HSE run on Ba2CaCuGa2F14 (C2/c) finished: maximum absolute local magnetic moment on Cu (atomic-sphere integration) = 0.82 μ_B